First-principles data

Compound, Symmetry, Case, Theory, Remark, Result
As3Ga6P2Sb, Pmm2, "neutral point defect P_i, supercell size: 24 atoms, reference: pure elements", LDA, doubtful: it includes the strain energy of another functional's geometry, E_f 2.63 eV
HfN3TiZr, P-3m1, -, PET-OMAD-S (machine-learned potential), -, G_Hill 143.0 GPa; modulus of elasticity (Hill average) 360.7 GPa; C11 428.6 GPa; C12 137.2 GPa; C13 187.4 GPa; C33 384.4 GPa
ordered Sc0.125Al0.875N, Cm, "point defect Mg_Al, on the 2a site, fractional coordinates 0.51, 0, 0.01", HSE06, further charges may be stable, "zero-phonon line energy E_ZPL for capture of an electron by the defect with charge 0 4.55 eV; reorganisation energy λ for electron capture by a centre of charge 0 0.73 eV; mean phonon energy Eph for capture of an electron by the 0 charge state 73 meV; S (Huang–Rhys, lower bound) for e⁻ capture at q = 0 10.1; classical barrier for electron capture by multiphonon emission at a center of charge 0 4.99 eV; peak emission energy Eem for electron capture at charge 0 (if radiative) 3.82 eV"
SrAg2GaGe, Imm2, on the lattice of SrZn2GaGe, r²SCAN+rVV10, -, average DOS within approximately ±0.2 eV of the Fermi level 0.341 states/eV per atom